BaCuSbF [P4/nmm] | r2SCAN+rVV10 | net moment 0.00 μB/formula unit
Li2MnSbO4 [Pmn21] | r²SCAN (remark: another spin order may be lower) | magnetic moment 4.10 μB per formula unit
Mg3MnTe4 [Pm] | r2SCAN+rVV10 | net magnetic moment per f.u. 0.00 μ_B
TaC2O6 [P1] | r2SCAN+rVV10 | magnetic moment per formula unit 0.00 μB